| compound | symmetry | method | ΔHf [eV/atom] |
|---|---|---|---|
| BaSr2Zn4 | Immm | PET-OMat-S (machine-learned potential) | -0.21 |